Formula, Symmetry, Method, States at Fermi level with spin-orbit coupling [per eV per atom]
monoclinic Y4PdTe2Se, "P2/m, no. 10", r2SCAN+rVV10, 0.54
hexagonal Zr3PtAu2Al3 intermetallic, "P-62m, no. 189", r2SCAN, 0.33